First-principles data

When ε-InSe in P-6m2 is calculated with DFT-LDA, the cell volume V is 225.8 Å³ and the number of atoms in the cell is 8.
We ran r²SCAN+rVV10 on monoclinic C32H22CuF2N6S4 in #12 and found that its unit-cell volume (134 atoms) is 1587 Å³.
When rhombohedral CsCl2F in #160 is calculated with r²SCAN+rVV10, the cell volume V (hexagonal axes) is 318.4 Å³ and the number of formula units Z is 3.
When monoclinic AlSc2N3 in #15 is calculated with DFT-LDA, the cell volume V is 241.9 Å³ and the number of formula units Z is 4.
When tetragonal Cu2HfY in #123 is calculated with SevenNet-0 (machine-learned potential), the volume of the conventional unit cell is 75.23 Å³ and the number of atoms in the cell is 4.
We ran HISS+SOC on C16 Zr2Ni in I4/mcm and found that its conventional cell volume is 220.3 Å³ and its number of formula units Z is 4.
We ran GGA-PBEsol on HfTiRu6C in F-43m and found that its unit cell volume is 483.2 Å³ and its number of formula units Z is 4.
When Sc2Zr6Ga3C4Cl in P-6m2 is calculated with r2SCAN meta-GGA, the conventional cell volume (16 atoms) is 266.6 Å³.
We ran r2SCAN meta-GGA on orthorhombic Sn2AlGaRh4 in #47 and found that its unit cell volume is 121.7 Å³ and its number of formula units Z is 1.
We ran PET-OMat-S+D3(BJ) (machine-learned potential) on C6H10Cl4N4Sn in P-1 and found that its unit-cell volume (Z = 1) is 347.6 Å³.
When monoclinic Cd4ZnBeSe6 in #8 is calculated with r²SCAN+SOC, the unit cell volume (24 atoms) is 609.6 Å³.
When tetragonal VO5As in #85 is calculated with r²SCAN+rVV10, the volume of the unit cell is 163.9 Å³ and the number of formula units Z is 2.
We ran PBE+D3(BJ) on tetragonal AuBr in #138 and found that its unit cell volume is 218.5 Å³, its number of atoms in the cell is 8 and its volume per atom is 27.31 Å³.
When monoclinic FeLiSi2O6 in #15 is calculated with r²SCAN+U, the unit cell volume is 418.8 Å³ and the number of atoms in the cell is 40.
We ran r2SCAN meta-GGA on hexagonal V2NbB6 in #191 and found that its unit cell volume is 74.25 Å³ and its number of atoms in the cell is 9.
When Ca2Al3Se6 in C2/m is calculated with r2SCAN meta-GGA, the unit cell volume is 509.4 Å³ and the number of atoms in the cell is 22.
We ran PET-OMat-S (machine-learned potential) on tetragonal AgHfSc4 in #123 and found that its conventional cell volume (6 atoms) is 137.2 Å³.
We ran r²SCAN0 on Ba2MgS2BrCl in I4mm and found that its cell volume V (Z = 2) is 397.5 Å³.
When cubic PbRb2Cl6 in #225 is calculated with MACE-MPA-0 (machine-learned potential), the unit-cell volume (36 atoms) is 1196 Å³.
We ran PW91 on trigonal Zn5CdS6 in #156 and found that its volume of the unit cell (Z = 1) is 256.4 Å³.
We ran LAK on Mg7Be8Al2Si15P32 in P-4 and found that its volume of the conventional unit cell (64 atoms) is 1213 Å³.
When Mg23Sb2Se15S8 in P1 is calculated with HSEsol, the conventional cell volume is 1208 Å³, the number of atoms in the cell is 48 and the volume per atom is 25.17 Å³.
When monoclinic C8H7KO2S in #14 is calculated with r²SCAN+rVV10, the unit cell volume is 839.0 Å³ and the number of atoms in the cell is 76.
We ran MACE-MPA-0 (machine-learned potential) on tetragonal Ir2Nb2Ca in #139 and found that its conventional cell volume (10 atoms) is 207.5 Å³.
When tetragonal Ga2ZnPt2Si in #115 is calculated with GGA-PBEsol, the unit cell volume (6 atoms) is 100.1 Å³.
We ran AM05 on Cs6AgAuO2 in P-6m2 and found that its unit cell volume (10 atoms) is 386.8 Å³.
When Sc2TaV5Ru8 in I4/mmm is calculated with r2SCAN meta-GGA, the unit cell volume is 456.7 Å³ and the number of formula units Z is 2.
When tetragonal Be2WNb4Si in #140 is calculated with r2SCAN meta-GGA, the cell volume (Z = 4) is 470.4 Å³ and the volume per atom is 14.70 Å³.
When tetragonal UCa3As4 in #139 is calculated with r²SCAN+rVV10, the unit cell volume (16 atoms) is 402.2 Å³ and the volume per atom is 25.14 Å³.
When tetragonal V5Se4 in #87 is calculated with r2SCAN meta-GGA, the volume of the unit cell is 287.2 Å³ and the number of formula units Z is 2.
When monoclinic OsRu2Ti3P3 in #8 is calculated with r²SCAN+rVV10, the unit-cell volume is 488.2 Å³ and the number of formula units Z is 4.
We ran PET-OMAD-S+D3(BJ) (machine-learned potential) on B1 NaBr and found that its cell volume is 196.2 Å³ and its number of formula units Z is 4.